Task: estimate the r2SCAN result for orthorhombic Zr₃CoAs₂ (Pnma).
Answer: total magnetic moment 0.00 μB per formula unit

Q: What does r2SCAN give for orthorhombic TiVO₄ (P2₁2₁2₁)?
A: The total magnetic moment is 1.00 μB/formula unit.

Task: estimate the r²SCAN+rVV10 result for orthorhombic cobalt antimony sulfide (Pca2₁).
Answer: magnetic moment 0.00 μB/formula unit

Q: What does PBE give for hexagonal BaU₂Au₆ (P6/mmm)?
A: The total magnetization is 0.00 μB per formula unit.

Task: estimate the r2SCAN result for tetragonal TaNi₁₂In₂Te₂ (I4mm).
Answer: net magnetic moment 0.00 μB per formula unit

Q: What does r2SCAN give for hexagonal V₅Si₃N (P6₃/mcm)?
A: The magnetic moment is 0.00 μB per formula unit.

Q: What does r2SCAN give for orthorhombic Mn₂Fe₂Ni₂Pd (Imm2) (remark: another spin order may be lower)?
A: The magnetic moment is 14.71 μB/formula unit.

Task: estimate the r²SCAN+rVV10 result for KPbO2 (R-3m) (remark: the magnetic order is undecided).
Answer: magnetic moment 0.38 μB/formula unit

Q: What does r2SCAN give for SrPtSb-type BaPtAs?
A: The magnetic moment per formula unit is 0.00 μB.

Task: estimate the r²SCAN+U+rVV10 result for triclinic Tl₂InTiBr₆ (P1̄).
Answer: total magnetic moment 1.0 μB per formula unit

Q: What does r2SCAN give for Si11As6H6F4 (P3)?
A: The magnetic moment is 0.00 μB/formula unit.

Q: What does r2SCAN give for Nb2CBi2 (P-3m1)?
A: The magnetic moment is 0.00 μB per formula unit.

Q: What does r2SCAN give for orthorhombic LaNi₅Ge₂ (Immm)?
A: The net magnetic moment is 0.00 μB per formula unit.

Q: What does HSE06 give for orthorhombic TaMoIr₂Co₄ (Amm2) (remark: doubtful: the cell isn't fully relaxed; another spin order may be lower)?
A: The total magnetization is 7.10 μB per formula unit.

Task: estimate the PBEsol result for ZrCuP (Pnma).
Answer: magnetic moment 0.00 μB per formula unit

Q: What does r2SCAN give for cubic Ba₂CeTcO₆ (Fm3̄m)?
A: The net moment per formula unit is 0.00 μB.